DFT results

* orthorhombic AgZnGaTe$_3$ (silver zinc gallium telluride) (C222$_1$): HISS calculated electronic band gap at the HISS level 1.73 eV, calculated excess of the smallest direct bandgap over the fundamental bandgap at the HISS level 0.00 eV